First-principles data

We ran r²SCAN on Ca₃MgAl₃Ge₂ in P6̄2m, no. 189 and found that its states at the Fermi level is 0.28 per eV per atom.
We ran r²SCAN+D3(BJ) on ordered BiSI₀.₇₅Cl₀.₂₅ in Cm, no. 8 and found that its formation energy is -0.66 eV/atom.
When PdPt6Cu in Fm-3m is calculated with r²SCAN, the absorption of a small sphere in water (400 to 700 nm) is 12 μm²/μm³ and the absorption of a small sphere in water (700 to 1350 nm) is 2.1 μm²/μm³.
We ran HSE06 on SrAgCuSi₂ in F222, no. 22 and found that its volume is 19.0 Å³/atom.
We ran HSE06 on Be5Te3Se2 in C2 and found that its calculated band gap is 2.83 eV.
We ran r²SCAN on Ca2Pt4Ga3 in Cmce and found that its resistivity times mean free path along worst axis is 22.7 ×10⁻¹⁶ Ω m².
When V3Nb in P4/mmm is calculated with SevenNet-l3i5 (machine-learned potential), the formation energy is 0.05 eV/atom.
When SrMgIr₂Si in P4/nmm, no. 129 is calculated with PBEsol with spin–orbit coupling, the plasma energy is 3.1 eV, the root mean square Fermi speed is 0.50 ×10⁶ m/s, the states of both spins at Fermi level is 0.27 per eV per atom, the electron phonon coupling lambda is 0.17, the transport electron phonon coupling is 0.16 and the phonon energy below which half of the transport coupling lies is 14 meV.